Computed values

We ran r2SCAN with HSE06's shift on amorphous Si15Sb23Se54S8 (at.%) (remark: a learned potential made the glass) and found that its index of refraction at 1550 nm is 2.594.
We ran r2SCAN with HSE06's shift on amorphous Ge34Te15Se51 (at.%) (remark: a learned potential made the glass) and found that its index of refraction at 1550 nm is 2.934.